According to GGA-PBEsol, Sc₅Si₂S₃ (space group C2/m) has a ρ(300 K) for 8 nm × 8 nm wire of 38.1 μΩ-cm.